Simulation summary

KLaSe2 (space group R-3m, rhombohedral) | r2SCAN+rVV10 | unit cell volume (hexagonal axes, 12 atoms): 381.8 Å³
FeRu (space group Pm-3m, cubic) | LDA (remark: not the ground state) | unit cell volume (2 atoms): 23.99 Å³
SrAuIn (space group Pnma, orthorhombic) | MACE-MPA-0 (machine-learned potential) | volume of the unit cell (12 atoms): 324.8 Å³ | volume per atom: 27.06 Å³
AlRhSe3 (space group Pna21, orthorhombic) | r²SCAN | cell volume: 383.0 Å³ | number of formula units Z: 4
Zn2GePbP4 (space group I-4, tetragonal) | SevenNet-0 (machine-learned potential) | unit cell volume (Z = 2): 366.8 Å³
Cu2BiScSe4 (space group I-42m) | HSE | unit cell volume: 421.6 Å³ | number of formula units Z: 2 | volume per atom: 26.35 Å³
InGa2N3 (space group R3, rhombohedral) | GGA-PBE | unit cell volume (hexagonal axes, 36 atoms): 473.0 Å³
Bi3InSeTe5 (space group Cm) | PET-OMAD-S (machine-learned potential) | unit-cell volume (20 atoms): 632.6 Å³ | volume per atom: 31.63 Å³
Co3Pt2Al (space group P4/mmm, tetragonal) | EAM (force field) | cell volume V: 78.90 Å³ | number of formula units Z: 1 | volume per atom: 13.15 Å³
HgZnTe2 (space group R3m) | PET-OMat-S+D3(BJ) (machine-learned potential) | volume of the unit cell (hexagonal axes): 758.5 Å³ | number of formula units Z: 6
K2GeClBr3 (space group Immm, orthorhombic) | rev-vdW-DF2 | volume of the conventional unit cell: 472.1 Å³ | number of atoms in the cell: 14 | volume per atom: 33.72 Å³
Zr4NbGa3 (space group I4/mcm, tetragonal) | GGA-PBE | cell volume (Z = 4): 620.5 Å³
SiS2 (space group I4/mcm, tetragonal) | LDA | unit cell volume: 287.0 Å³ | number of formula units Z: 4
BaB2S4 (space group Cc, monoclinic) | r2SCAN+rVV10 | unit cell volume: 586.9 Å³ | number of atoms in the cell: 28
Cs2ThO3 (space group Immm, orthorhombic) | r2SCAN+rVV10 | unit cell volume: 269.2 Å³ | number of atoms in the cell: 12
SnSi3Ge3C (space group Cm, monoclinic) | r²SCAN | conventional cell volume (Z = 2): 316.3 Å³
Bi2O3 (space group Cmc21, orthorhombic) | r2SCAN+rVV10 | conventional cell volume: 357.6 Å³ | number of formula units Z: 4 | volume per atom: 17.88 Å³
Sb3AlAs4 (space group Pmm2) | SevenNet-l3i5 (machine-learned potential) | conventional cell volume (8 atoms): 202.1 Å³ | volume per atom: 25.27 Å³
AgHf2Te4 (space group Pm, monoclinic) | r2SCAN+rVV10 | unit-cell volume: 209.9 Å³ | number of formula units Z: 1 | volume per atom: 29.98 Å³
AgPO3 (space group C2/m) | LDA | unit cell volume (Z = 4): 209.5 Å³
BaNi3O4 (space group C2/c, monoclinic) | r2SCAN+U | cell volume: 405.1 Å³ | number of formula units Z: 4
LiSe (space group P63/mmc) | PBEsol+D3(BJ) | unit cell volume: 142.3 Å³ | number of atoms in the cell: 8
Zn6S3Se2Te (space group P3m1) | HSE | unit cell volume (12 atoms): 269.5 Å³ | volume per atom: 22.46 Å³
Ba2ReO5 (space group Pnma, orthorhombic) | r²SCAN | volume of the conventional unit cell (32 atoms): 487.0 Å³